First-principles data

* CsMnInBr$_{4}$ (P2$_{1}$/m): r²SCAN+U+rVV10 n(In 5p) per atom summed over filled states 0.9, n(Br 4p) per atom summed over filled states 5.6, occupied Br 4p band center relative to the valence band maximum -2.30 eV